Calculated properties

Ba2Pd4AuBi3 (P-4m2, No. 115)
functional: r2SCAN+rVV10
D_calc: 10.1 g/cm³

MgRhGa2 (P21/c)
functional: DFT-r2SCAN
modulus of elasticity in shear: 52.9 GPa
Young's modulus: 136 GPa
Poisson's ratio ν: 0.28
D_calc: 6.81 g/cm³
K: 104 GPa
Ranganathan–Ostoja-Starzewski anisotropy index: 0.28

BaGa12Ge4 (Im-3, No. 204)
functional: DFT-r2SCAN
Ga–Ga nearest-neighbor distance: 2.51 Å
nearest-neighbour Ga–Ge distance: 2.61 Å
nearest-neighbour Ba–Ga distance: 3.47 Å

orthorhombic Ni2Si(001)/hexagonal Cr2AlC(0001) interface
functional: r2SCAN+rVV10
W_sep: 4.64 J/m^2
shortest interfacial contact distance: 2.33 Å
work function difference (film minus the substrate): 0.270 eV

BaAgSeF (P4/nmm, No. 129), Br_{Se}, under the most favorable growth conditions for the defect
functional: r2SCAN with HSE06 band edges
remark: further charges may be stable
formation energy (E_F = E_g/2): 1.15 eV

Se0.44As0.22Te0.19Ge0.15 glass
functional: DFT-r2SCAN
remark: a learned potential made the glass
low-frequency dielectric constant: 12.070

Hf4CoP (P4/mcc)
functional: DFT-r2SCAN
nearest-neighbour Hf–Co distance: 2.67 Å
P–P nearest-neighbor distance: 2.68 Å

Zn3BeS4 (I-42m, No. 121)
functional: DFT-HSE06
computed minimum direct band gap: 4.01 eV

Pr3RuI3(10-1) slab (P21/m, No. 11), terminated by 2 I over 2 Pr
functional: r2SCAN+rVV10
workfunction: 3.8 eV

C7H8ClN3O4 (Cc, No. 9)
functional: r2SCAN+rVV10
Pugh ratio (K/G): 2.33
longitudinal elastic wave velocity (v_l): 3.75 km s⁻¹
transverse elastic wave velocity v_t: 1.96 km s⁻¹
average sound speed v_avg: 2.19 km s⁻¹
T_Debye: 304 K
minimum lattice thermal conductivity: 0.92 W m-1 K-1

C10H10O6 (C2/c, No. 15)
functional: r2SCAN+rVV10
average volume of carbon atoms by Bader partitioning: 8.1 Å³
average volume of hydrogen atoms by Bader partitioning: 4.9 Å³
average volume of oxygen atoms by Bader partitioning: 15.7 Å³

Ag2PdSn (P3m1, No. 156)
functional: DFT-r2SCAN
average volume per atom: 19 Å3/atom

In12Ga4BiP15 (P-4m2, No. 115)
functional: an optimally tuned hybrid (PBE-based)
optimally tuned short-range exact-exchange fraction: 23.5 %
second central moment of the Wannier function used in the tuning procedure: 3.68 Å²

CoNi3Si4 (Pm, No. 6)
functional: DFT-r2SCAN
average volume per atom: 12 Å3/atom

Co3Ga7 (Im-3m, No. 229)
functional: DFT-r2SCAN
average volume of cobalt atoms by Bader partitioning: 13.5 Å³
average volume of gallium atoms by Bader partitioning: 15.2 Å³

AuAl16Ti7O40 (Fmm2), (100) surface
functional: DFT-r2SCAN
surface energy γ: 1.2 J/m^2